First-principles data

clinobarylite (BaBe2Si2O7), point defect Si_Be
functional: HSE
transition level above valence band (+2/0): 5.18 eV
transition level below conduction band (+2/0): 2.46 eV
transition level above valence band (0/-2): 6.60 eV
transition level below conduction band (0/-2): 1.04 eV